Computed values

compound & symmetry & functional & result \\
\hline
hexagonal ScMgIn & P$\bar{6}$2m, no. 189 & r2SCAN & absolute value of eQV_zz/h at the magnesium nucleus 1.28 MHz; highest Mg NQR frequency 0.363 MHz \\
monoclinic BaAlSbSe$_4$ & P2$_1$/m, no. 11 & r²SCAN+rVV10 & absolute value of eQV_zz/h at the aluminum nucleus 4.97 MHz; highest Al NQR frequency 1.49 MHz; electric field gradient (EFG) V$_{zz}$ at antimony nuclei -16.4 ×10²¹ V/m²; η$_Q$(Sb) 0.48; absolute value of eQV_zz/h at the antimony nucleus 216 MHz; highest Sb NQR frequency 62.2 MHz \\
hexagonal UReB$_3$ & P6$_3$/mmc, no. 194 & r2SCAN & absolute value of eQV_zz/h at the boron nucleus 0.605 MHz; highest B NQR frequency 0.303 MHz \\
tetragonal ScTiRh & P4/nmm, no. 129 & r2SCAN & absolute value of eQV_zz/h at the titanium nucleus 5.36 MHz; highest Ti NQR frequency 1.15 MHz; electric field gradient (EFG) V$_{zz}$ at rhodium nuclei -0.56 ×10²¹ V/m²; η$_Q$(Rh) 0.00 \\
Ba2PdZn6Ga & R-3m & r2SCAN & absolute value of eQV_zz/h at the palladium nucleus 25.0 MHz; highest Pd NQR frequency 7.51 MHz; electric field gradient (EFG) V$_{zz}$ at zinc nuclei -6.78 ×10²¹ V/m²; η$_Q$(Zn) 0.00; absolute value of eQV_zz/h at the zinc nucleus 20.0 MHz; highest Zn NQR frequency 6.00 MHz \\
monoclinic Ba$_8$MgZn$_2$ & C2/m, no. 12 & r2SCAN & absolute value of eQV_zz/h at the zinc nucleus 14.8 MHz; highest Zn NQR frequency 4.35 MHz \\
tetragonal NdMnAsO & P4/nmm, no. 129 & r2SCAN & absolute value of eQV_zz/h at the arsenic nucleus 27.3 MHz; highest As NQR frequency 13.6 MHz \\
orthorhombic Mg$_2$MnGa$_3$ & Cmcm, no. 63 & r2SCAN & absolute value of eQV_zz/h at the manganese nucleus 15.7 MHz; highest Mn NQR frequency 4.32 MHz \\
tetragonal LaPd$_2$O$_4$ & I4$_1$/a, no. 88 & r2SCAN & absolute value of eQV_zz/h at the oxygen nucleus 5.45 MHz; highest O NQR frequency 1.50 MHz \\
orthorhombic CaBiCr$_2$O$_6$ & Pmn2$_1$, no. 31 & r²SCAN+U & absolute value of eQV_zz/h at the bismuth nucleus 144 MHz; highest Bi NQR frequency 23.9 MHz; electric field gradient (EFG) V$_{zz}$ at chromium nuclei 0.92 ×10²¹ V/m²; η$_Q$(Cr) 0.35; absolute value of eQV_zz/h at the chromium nucleus 3.35 MHz; highest Cr NQR frequency 1.71 MHz \\
tetragonal CaMg$_4$Ge$_3$ & P4/mmm, no. 123 & r2SCAN & absolute value of eQV_zz/h at the magnesium nucleus 0.526 MHz; highest Mg NQR frequency 0.142 MHz \\
BaSrRhCu & R3m & r²SCAN+rVV10 & absolute value of eQV_zz/h at the copper nucleus 22.6 MHz; highest Cu NQR frequency 11.3 MHz \\
K2NiF4-type Sr$_2$HfO$_4$ & - & r2SCAN & absolute value of eQV_zz/h at the hafnium nucleus 250 MHz; highest Hf NQR frequency 53.6 MHz \\
orthorhombic CsLaZnSe$_3$ & Cmcm, no. 63 & r²SCAN+rVV10 & absolute value of eQV_zz/h at the lanthanum nucleus 26.7 MHz; highest La NQR frequency 5.71 MHz; electric field gradient (EFG) V$_{zz}$ at zinc nuclei -4.67 ×10²¹ V/m²; η$_Q$(Zn) 0.12; absolute value of eQV_zz/h at the zinc nucleus 13.8 MHz; highest Zn NQR frequency 4.12 MHz \\
tetragonal TiV$_2$Ir & P4$_2$/mmc, no. 131 & r2SCAN & absolute value of eQV_zz/h at the vanadium nucleus 2.00 MHz; highest V NQR frequency 0.425 MHz \\
orthorhombic F5K2RbV & Immm, orthorhombic & r²SCAN+U & absolute value of eQV_zz/h at the potassium nucleus 3.17 MHz; highest K NQR frequency 1.60 MHz; electric field gradient (EFG) V$_{zz}$ at vanadium nuclei -0.25 ×10²¹ V/m²; η$_Q$(V) 0.12; absolute value of eQV_zz/h at the vanadium nucleus 0.312 MHz; highest V NQR frequency 0.067 MHz \\